Crystal, Space group, Functional, Result
VLaO₄, #14, DFT-r2SCAN, conventional cell volume (24 atoms) 333.8 Å³
Co8InSiAl6, Fmmm, DFT-PBEsol, conventional cell volume (64 atoms) 742.0 Å³; volume per atom 11.59 Å³
pyrochlore Sn₂Lu₂O₇, -, HSEsol, conventional cell volume 1068 Å³; number of atoms in the cell 88
PdFe₂Zr₆, #71, DFT-r2SCAN, conventional cell volume (36 atoms) 703.4 Å³; volume per atom 19.54 Å³